Simulation summary

Formula, Space group, Case, Functional, Remark, Result
ScAlCO, P6₃mc, "V_O center, in the growth that favours it most", r2SCAN with HSE06 band edges, further charges may be stable, E_form (EF at midgap) 0.69 eV
Li₂MgBr₄, Cmmm, electron carriers, HSE06 + spin-orbit coupling, -, absolute Seebeck coefficient S(T = 900 K) at doping level N = 1e+18 cm⁻³ -490 μV K⁻¹; absolute Seebeck coefficient S(T = 900 K) at doping level N = 1e+19 cm⁻³ -295 μV K⁻¹; absolute Seebeck coefficient S(T = 900 K) at doping level N = 1e+20 cm⁻³ -123 μV K⁻¹
K₃Bi₂NpTe₆, C2/m, -, r2SCAN+rVV10, -, shortest Bi–Te distance 3.16 Å; shortest Np–Te distance 3.18 Å; shortest K–Te distance 3.49 Å
Sc2RhPdAl4, Amm2, -, r2SCAN, -, unscreened intraband plasma energy 4.17 eV; unscreened plasma energy (minimum over polarisation directions) 3.67 eV; position of the lowest plasmon resonance 15.56 eV; Q_LSP (−ε′/ε″) at 633 nm 0.19; opaque-surface solar absorptance α_sol 42 %; visible transmittance T_vis at a film thickness of 10 nm 30 %
FePd₄Pt₃, Pmmn, -, r2SCAN, -, m(Fe) 3.53 μB
Fm3̄m LaS(100) covered by P6₃/mmc Re(0001), -, -, r2SCAN+rVV10, -, ideal work of separation 2.15 J/m²; shortest interatomic distance across the interface 2.56 Å; contact potential difference Φ(Re) − Φ(LaS) 2.87 eV
MgZr5In3, P63/mcm, -, anisotropic Eliashberg theory in r2SCAN, -, "superconducting transition temperature from anisotropic Eliashberg theory in r2SCAN, including any correction for spin-orbit coupling 1.6 K"
Al3CrO6, Pc, at 600 K, r2SCAN+U, -, lattice contribution to the thermal conductivity 11 W/mK; isotopically pure lattice thermal conductivity 11 W/mK; κL at 100 nm grain size 8.2 W/mK; phononic thermal diffusivity 2.7 mm²/s; heat capacity at constant volume (Cv) 4.17 MJ/(m³ K); Cv-weighted anharmonic phonon linewidth as % of frequency 1.8
Hf₄C₃N(011̄8) surface, R3̄m, -, r2SCAN, -, H₂O adsorption energy ΔE_ads in the molecular state from r2SCAN -0.82 eV
ZnRh2Se4, Fd-3m, interstitial Rh, r2SCAN with HSE06 band edges, further charges may be stable, (1+/0) defect level above the top of the valence band 0.87 eV; (1+/0) defect level below the bottom of the conduction band 0.46 eV
ordered Mg₀.₂₅Hg₀.₇₅Te, I4̄2m, -, HSE06, -, calculated Eg^dir 0.80 eV; calculated band gap with SOC 0.50 eV; calculated Eg^dir (with SOC) 0.50 eV
Sr₁₂Ga₄Al₁₀O₃₂Te(100) surface, I4̄, -, r2SCAN, perhaps lowered by a distortion, γ_surf 1.42 J/m²
Y3HfPd12, P4/mmm, -, r2SCAN, -, yttrium 4d density of states at the Fermi energy per eV per yttrium atom 0.32; hafnium 5d density of states at the Fermi energy per eV per hafnium atom 0.37; palladium 4d density of states at the Fermi energy per eV per palladium atom 0.083
amorphous Si63B21K16 oxide, -, -, r2SCAN+rVV10, a learned potential made the glass, dielectric constant (electronic part) 2.15; static dielectric constant 4.92
IrSe₂, Pnma, -, r2SCAN + spin-orbit coupling, "The undoped crystal's own electrons and holes change the coefficient by 10 μV/K or more up to 10²¹ per cm³ at 300 K, up to 10²¹ at 600 K and up to 10²¹ at 900 K, and the second set's often at heavier doping and lower temperature too. Those values hang on the overlap, and on giving electrons and holes the same relaxation time. r2SCAN can close a real gap. HSE06 gives these bands no gap", undoped electrical conductivity over relaxation time along the a axis at 300 K 96 ×10¹⁸ per Ω m s; undoped electrical conductivity over relaxation time along the a axis at 600 K 110 ×10¹⁸ per Ω m s; undoped electrical conductivity over relaxation time along the a axis at 900 K 130 ×10¹⁸ per Ω m s; undoped electrical conductivity over relaxation time along the b axis at 300 K 68 ×10¹⁸ per Ω m s; undoped electrical conductivity over relaxation time along the b axis at 600 K 75 ×10¹⁸ per Ω m s; undoped electrical conductivity over relaxation time along the b axis at 900 K 81 ×10¹⁸ per Ω m s
Ge(SeO₃)₂, P2₁/c, at 600 K, r2SCAN, -, lattice contribution to the thermal conductivity 4.7 W/mK; isotopically pure lattice thermal conductivity 4.8 W/mK; κL at 100 nm grain size 3.6 W/mK; phononic thermal diffusivity 1.8 mm²/s; heat capacity at constant volume (Cv) 2.65 MJ/(m³ K); Cv-weighted anharmonic phonon linewidth as % of frequency 3.0